formula & symmetry & case & functional & remark & pairing energy for Fermi level at the host's own trapped hole's level (energy cost of separating the pair) [eV] \\
\hline
monoclinic HfO$_2$ & #14 & nearest-neighbor Lu$_{Hf}$–Y$_{Hf}$ pair & HSE06 & the host may rearrange around Lu_Hf–Y_Hf(+2); the host may rearrange around Y_Hf(+1) & 1.12 \\